First-principles data

formula & space group & theory & remark & result \\
\hline
Nb2W & I4/mmm & r2SCAN+SOC & - & cell volume V 103.3 Å³; number of atoms in the cell 6; volume per atom 17.21 Å³ \\
LiIrAsP & P63mc & r2SCAN & - & cell volume V 119.7 Å³; number of formula units Z 2 \\
orthorhombic BiLi2NaO4 & Fmmm & PBEsol & doubtful: it relaxed to a cell whose proportions differ from the given one's by over 8% & cell volume V 346.7 Å³; number of formula units Z 4; volume per atom 10.84 Å³ \\
Na2V6O13 & C2/m & PBE+U & - & cell volume V 494.3 Å³; number of atoms in the cell 42 \\